First-principles data

At the r2SCAN meta-GGA level, Sc3Mg2In3 [Immm] shows a Sc 3d orbital occupancy per atom of 1.9, an EF-referenced center of mass of the occupied Sc 3d partial DOS of -1.31 eV, an In 5s orbital occupancy per atom of 1.3, an EF-referenced center of mass of the occupied In 5s partial DOS of -5.83 eV, an In 5p orbital occupancy per atom of 2.8 and an EF-referenced center of mass of the occupied In 5p partial DOS of -2.44 eV. According to r2SCAN+rVV10, InGaHf3N3SeBr [P-3] (wavelength: 633, thickness: 10) has a lowest plasma energy Ep over electric-field directions of 0.08 eV, an intermediate-to-maximum principal plasma frequency ratio of 1, a photon-energy span of the optically clear window above the lowest-lying plasmon mode of 0.00 eV, a reflectance R at λ = 633 nm of 68 %, a plasmonic FOM (−Re ε/Im ε) at 633 nm of 0.00 and a lightness index L* of 79.